Simulation summary

[r2SCAN+rVV10] CsKZrSe3 (C2/c): energy of formation = -1.59 eV/atom